First-principles data

When CaCl2F12 (P-3, #147) is calculated with diffusion Monte Carlo on cohesion (with LDA's fixed nodes, against r2SCAN), the DMC correction to the cohesive energy is -0.31 eV/atom.